Si2CSn (Fmm2), +3% biaxial strain in the (010) plane by HSE06 -> V/N 19.3 Å³/atom